{"compound": "rhombohedral La4Ag2AuIn", "space_group": "R-3m", "method": "r2SCAN", "Fermi-level density of states g(E_F) in the presence of SOC [per eV per atom]": 0.78}
{"compound": "Ca6Au2P", "space_group": "P21/c", "method": "r2SCAN", "Fermi-level density of states g(E_F) in the presence of SOC [per eV per atom]": 0.50}
{"compound": "monoclinic Hf3Zr2Co2", "space_group": "C2/m", "method": "r2SCAN", "Fermi-level density of states g(E_F) in the presence of SOC [per eV per atom]": 0.86, "E_coh with spin-orbit coupling [eV/atom]": 5.69}
{"compound": "rhombohedral Fr3Zn2F8", "space_group": "R-3m", "method": "r2SCAN", "Fermi-level density of states g(E_F) in the presence of SOC [per eV per atom]": 0.68}